| formula | space group | functional | magnetic moment per atom [Bohr magnetons per atom] |
|---|---|---|---|
| tetragonal Ti2InSb3 | P-4m2, tetragonal | DFT-r2SCAN | 0.0 |